Computed values

Q: What does DFT (r2SCAN) give for Y2MoSiO8 [I-4]?
A: The powder d_eff is 4.07 pm/V, the largest second-harmonic generation d coefficient for all-parallel polarisations is 5.56 pm/V and the Miller's ratio is 0.113 pm/V.